{"formula": "In8Te2Se3S3", "sg": "Cm", "xc": "r2SCAN+D3(BJ)-ATM", "unit-cell volume (32 atoms) [Å³]": 968.2}
{"formula": "Au3Pd2", "sg": "P4/mmm, no. 123", "xc": "PET-OMat-S (machine-learned potential)", "unit-cell volume [Å³]": 169.1, "number of formula units Z": 2}